DFT results

Within r2SCAN, NiInTiS3 (P21/m) is found to have a plasma frequency of 1.64 eV, a rms Fermi velocity of 2.15 ×10⁵ m/s, a resistivity times mean free path of 42.8 ×10⁻¹⁶ Ω m², a lowest plasma frequency of 0.79 eV, a highest plasma frequency of 2.42 eV and a resistivity times mean free path along best axis of 20.6 ×10⁻¹⁶ Ω m².
Cu2PSe3 (Imm2) was studied in r2SCAN, where its energy of formation equals -0.15 eV/atom.